Calculated properties

## HgBeSe2 (I-42d), temperature: 300, mass of: Hg, mass: 65.4
Boltzmann equation in the hybrid HSE06, with Hg's mass set to 65.4 results
HSE06 Boltzmann-transport mean phonon thermal conductivity at 300 K with mass substitution on one element: 4.02 W/(m·K)
largest eigenvalue of the κl tensor at 300 K (Peierls–Boltzmann equation, HSE06, mass of one species rescaled): 4.20 W/(m·K)
HSE06 Boltzmann-transport lattice thermal conductivity κl along the poorest-conducting direction at 300 K after mass substitution on one element: 3.68 W/(m·K)
κph along the most conductive direction divided by κph along the least conductive at 300 K (Peierls–Boltzmann equation, HSE06, one element's mass artificially changed): 1.14
HSE06-BTE mean phonon thermal conductivity κph at 300 K with no isotope disorder and the mass of one element substituted: 4.06 W/(m·K)
HSE06-BTE average phonon linewidth normalized by frequency at 300 K with mass substitution on one element: 2.05 %

## YMoO3 (Pnma), temperature: 300, mass of: Y, mass: 138.9
Boltzmann equation in the hybrid HSE06, with Y's mass set to 138.9 results
remark: without scattering by spins
HSE06 Boltzmann-transport mean phonon thermal conductivity at 300 K with mass substitution on one element: 2.42 W/(m·K)
largest eigenvalue of the κl tensor at 300 K (Peierls–Boltzmann equation, HSE06, mass of one species rescaled): 2.95 W/(m·K)
HSE06 Boltzmann-transport lattice thermal conductivity κl along the poorest-conducting direction at 300 K after mass substitution on one element: 1.96 W/(m·K)
κph along the most conductive direction divided by κph along the least conductive at 300 K (Peierls–Boltzmann equation, HSE06, one element's mass artificially changed): 1.51
HSE06-BTE mean phonon thermal conductivity κph at 300 K with no isotope disorder and the mass of one element substituted: 2.44 W/(m·K)
κ_lat(300 K) along the a axis from the BTE with HSE06 force constants and mass substitution on one element: 2.95 W/(m·K)